DFT results

[DFT (LDA)] BaCaZnN2 in Cmcm: cell volume V = 366.6 Å³, number of formula units Z = 4, volume per atom = 18.33 Å³
[GFN1-xTB (tight binding)] Ga3AlAs4 in Pmm2: cell volume (8 atoms) = 187.4 Å³
[DFT-PBEsol] Zn2InP2 in I4/mmm: unit cell volume (10 atoms) = 188.0 Å³
[r2SCAN+U] nickel metasilicate in C2/c: volume of the conventional unit cell (Z = 8) = 429.2 Å³, volume per atom = 10.73 Å³
[DFT-r2SCAN] vanadium(III) chloride in R-3: conventional cell volume (hexagonal axes, Z = 6) = 587.8 Å³
[r2SCAN+rVV10] chalcocyanite (copper sulfate): unit cell volume (Z = 4) = 266.9 Å³, volume per atom = 11.12 Å³
[DFT-r2SCAN] DyCu4Hg in F-43m: volume of the unit cell (24 atoms) = 362.9 Å³
[DFT-PBEsol] CsCl-type ScAl: unit cell volume = 37.47 Å³, number of atoms in the cell = 2
[DFT-PBEsol] YNbO4 in I-4m2: unit cell volume = 174.3 Å³, number of formula units Z = 2, volume per atom = 14.53 Å³
[DFT-r2SCAN] GdYb4O4 in I4/m: unit cell volume = 282.2 Å³, number of atoms in the cell = 18
[DFT-r2SCAN] ZrWO5 in I4mm: volume of the unit cell = 274.4 Å³, number of atoms in the cell = 14, volume per atom = 19.60 Å³
[revPBE] spinel hafnium(IV) nitride: volume of the unit cell = 757.6 Å³, number of atoms in the cell = 56
[DFT-r2SCAN] zinc-blende ZnTe: cell volume V (8 atoms) = 228.3 Å³, volume per atom = 28.54 Å³
[PET-MAD-S 1.6 (machine-learned potential)] Na4Br3Cl in Pm-3m: conventional cell volume = 202.4 Å³, number of formula units Z = 1
[DFT-r2SCAN] Y2ScB6 in Pbam: unit cell volume (36 atoms) = 418.3 Å³, volume per atom = 11.62 Å³
[DFT (LDA)] Pt2NiIn in C2/m: volume of the conventional unit cell = 117.8 Å³, number of atoms in the cell = 8
[DFT-r2SCAN] TcRuSi in Pnma: cell volume V = 161.5 Å³, number of atoms in the cell = 12
[DFT-r2SCAN] CoNi3Al3Si in P1: volume of the unit cell = 92.80 Å³, number of atoms in the cell = 8, volume per atom = 11.60 Å³
[DFT-r2SCAN] YMo2Fe5Co5 in P-1: cell volume = 172.5 Å³, number of atoms in the cell = 13
[r2SCAN+D4] SrHOBr in P3m1: cell volume = 76.80 Å³, number of formula units Z = 1
[r2SCAN+rVV10] SiOS3 in P31: volume of the unit cell (Z = 3) = 353.9 Å³
[DFT-PBEsol] Sr2LaRuO6 in R-3 (remark: not the ground state): volume of the unit cell (hexagonal axes, Z = 3) = 435.2 Å³
[DFT-PBE] B20 osmium monosilicide: cell volume (Z = 4) = 109.7 Å³
[PBE+D3(BJ)] HgBr in I41/amd (remark: doubtful): cell volume = 483.0 Å³, number of atoms in the cell = 16